compound & space group & theory & remark & result \\
\hline
BiF₃ & Cmcm, no. 63 & r2SCAN+D3(BJ) & doubtful: two programs disagree under rev-vdW-DF2 & unit cell volume 213.9 Å³; number of formula units Z 4 \\
Mg₃SeTe₂ & Immm, no. 71 & PET-MAD-S 1.6 (machine-learned potential) & - & unit cell volume 292.2 Å³; number of formula units Z 2 \\
ZnLaPtAu & R3m, no. 160 & PET-MAD-S 1.6 (machine-learned potential) & - & unit cell volume (hexagonal axes) 256.2 Å³; number of formula units Z 3; volume per atom 21.35 Å³ \\
LaPdZnGa₂ & I4̄m2, no. 119 & LDA & - & unit cell volume 185.7 Å³; number of formula units Z 2 \\